Compound  Symmetry  Method  Vibrational frequency with the highest IR intensity [1/cm]  IR intensity of the most intense mode [km/mol]  Total infrared intensity [km/mol]  ω_LO,max [1/cm]
monoclinic SrTiP₂O₈  C2/m  DFT (r2SCAN)  929  3233  14194  1199
claudetite II (As₂O₃)  P2₁/c  r²SCAN+rVV10 and r²SCAN  634  761  3878  838
IrP2  P21/c  DFT (r2SCAN)  317  550  1491  484
trigonal AlMgLiF₆  P321  DFT (r2SCAN)  591  628  2802  724
YP3O9  P21/m  DFT (r2SCAN)  1031  1395  10464  1342
zircon-type VScO₄  -  DFT (r2SCAN)  788  3383  7418  975
trigonal W₂InScO₈  P3̄m1  r²SCAN+U  796  6614  11121  1000
orthorhombic CuSr₂O₃  Immm  PBEsol+U  445  661  3291  574
NaAlSiO4  P213  DFT (r2SCAN)  973  1351  4278  1163
triclinic MoBaF₆  P1̄  r²SCAN+U and HSE06  533  641  2397  638
La6ZnGe2S14  P3  DFT (r2SCAN)  253  2477  11078  436
monoclinic W₂AgYO₈  C2/m  DFT (r2SCAN)  575  2000  10748  961
delafossite LaCuO2  R-3m  DFT (r2SCAN)  282  1244  2173  700
Ba2CoB6O12  R-3  r²SCAN+U and HSE06  1413  6928  17046  1534
tetragonal ZnCdSe₂  P4̄m2  r²SCAN+rVV10 and r²SCAN  179  300  666  232
monoclinic VRb₃F₆  C2/m  r²SCAN+U and HSE06  477  540  2109  562
melilite-type Be₂Y₂GeO₇  -  DFT (r2SCAN)  913  1233  9075  1023
AgAuF4  Fddd  DFT (r2SCAN)  543  389  840  590
SrMgSn(PO4)2  P-1  DFT (r2SCAN)  1113  1039  8497  1176
monoclinic Fe₄TmBaO₇  P2₁  r²SCAN+U and HSE06  344  864  8856  653
kesterite SnBeCu₂Se₄  -  DFT (r2SCAN)  456  796  1785  467
RbHSeO4  P1  DFT (r2SCAN)  2728  1771  6326  2841
hexagonal BeS  P6₃mc  DFT (r2SCAN)  564  762  1151  673